DFT (r2SCAN) gives Ru2TaAl (P4/mmm, tetragonal) a ruthenium 4d occupation number per atom of 7.4, an occupied Ru 4d band centre relative to EF of -3.04 eV, a tantalum 5d occupation number per atom of 3.7, an occupied Ta 5d band centre relative to EF of -3.71 eV, an aluminum 3p occupation number per atom of 2.2 and an occupied Al 3p band centre relative to EF of -3.87 eV.
r2SCAN+U gives the (010) face of CaV2O4 (P2_1/c, monoclinic) (O termination above O and Ca) a surface formation energy of 1.56 J m⁻².
DFT (r2SCAN) gives SrPtGe2 (R-3m, rhombohedral) an interband contribution to ε2 at 0.5 eV of 18, an interband contribution to ε2 at 0.75 eV of 9.2, an interband contribution to ε2 at 1 eV of 21, an interband contribution to ε2 at 1.25 eV of 20, an interband contribution to ε2 at 1.5 eV of 16 and an interband contribution to ε2 at 2 eV of 13.
DFT (r2SCAN) gives PrMg35B72 (P6/mmm, hexagonal) (remark: 4f moments left out) a net magnetic moment μ of 0.00 μB/atom.
DFT (r2SCAN) gives YRhGe2 (Immm, orthorhombic) a formation enthalpy of -0.90 eV/atom.
DFT (r2SCAN) predicts that BaSrSeSO8 (P3m1, trigonal) (-0.5% biaxial strain in the (10-10) plane) has a strain energy of 0.110 meV per atom and an average in-plane normal stress (+ tensile, − compressive) of -0.289 GPa.
DFT (r2SCAN) gives TiPd5Cu2 (Pbam, orthorhombic) an average Bader volume of Ti of 9.2 Å^3, an average Bader volume of Pd of 16.1 Å^3 and an average Bader volume of Cu of 11.6 Å^3.
DFT (r2SCAN) gives SrCaMo2O8 (I-4m2, tetragonal) a largest linear electro-optic coefficient of 1.14 pm/V, a (n³r)_max of 5.92 pm/V and a maximum electro-optic figure of merit n³r/ε (ε along the field) of 0.56 pm/V.